Computed values

C14H13N3O2S [P-1] / r2SCAN+rVV10 / field gradient Vzz (S): 16.9 ×10²¹ V/m² / field gradient's asymmetry (S): 0.85 / quadrupole coupling size (S): 28.4 MHz / highest NQR line (S): 15.8 MHz
Fe2GaV [Fm-3m] / HSE06 hybrid DFT / volume: 11.2 Å³/atom
C$_{14}$H$_8$Cd$_3$N$_{10}$S$_6$ [No. 2] / r2SCAN+rVV10 shifted to the HSE06 gap / onset of direct absorption at 1 per μm: 3.79 eV / computed onset above band gap: 0.11 eV / onset of direct absorption at 10 per μm: 5.41 eV / direct absorption at 589 nm: 0.00 per μm / efficiency of an ideal solar cell 0.5 μm thick by direct absorption: 0.4 %
Nd$_3$Tl [No. 221] / r2SCAN meta-GGA / electrons per atom (filled shells, Nd 5d): 2.2 / band centre from the Fermi level (filled shells, Nd 5d): -1.10 eV / electrons per atom (filled shells, Tl 6s): 1.3 / band centre from the Fermi level (filled shells, Tl 6s): -6.56 eV / electrons per atom (filled shells, Tl 6p): 2.4 / band centre from the Fermi level (filled shells, Tl 6p): -1.36 eV
Sr$_3$BN$_3$ [No. 176] / HSE06 hybrid DFT / computed least direct gap: 1.60 eV / computed band gap with spin-orbit coupling: 1.59 eV / density: 4.35 g/cm³ / energy above competing phases: 118 meV/atom
C6H12K2MnN8O16 [P-1] / r2SCAN+U+rVV10 / energy above hull: 414 meV/atom / density: 2.11 g/cm³
Tl$_3$In(AsO$_4$)$_2$ [No. 12] / r2SCAN meta-GGA / electron density of states mass: 1.9 m_e / effective density of conduction states at 300 K: 6.3e+19 per cm³ / distance to the next conduction band: 0.82 eV / hole mass: 1.7 m_e / hole density of states mass: 4.2 m_e / effective density of valence states at 300 K: 2.1e+20 per cm³
KLaSSe [No. 160] / r2SCAN meta-GGA / hole mass (harmonic mean over directions): 0.799 m_e / shear modulus (Hill average): 22.98 GPa / Young's modulus (Hill average): 57.26 GPa / elastic constant C11: 79.18 GPa / elastic constant C12: 23.85 GPa
TiMnSi$_2$ [No. 71] / r2SCAN meta-GGA / magnetic moment: 0.00 μB/atom
Ca2Pd3Bi [R-3m] / r2SCAN meta-GGA / states at the Fermi level per eV per atom of its element (Ca 3d): 0.29 / states at the Fermi level per eV per atom of its element (Pd 4d): 0.18 / states at the Fermi level per eV per atom of its element (Bi 6s): 0.10 / states at the Fermi level per eV per atom of its element (Bi 6p): 0.27
MgHg$_3$SeTe$_3$ [No. 160] / revTPSS (remark: doubtful: it includes the strain energy of another functional's geometry) / formation energy: -0.30 eV/atom
Co$_4$SnSe$_8$ [No. 216] / r2SCAN meta-GGA / hole Frohlich coupling: 0.105 / hole polaron binding: 2.9 meV / mean longitudinal polar phonon: 27 meV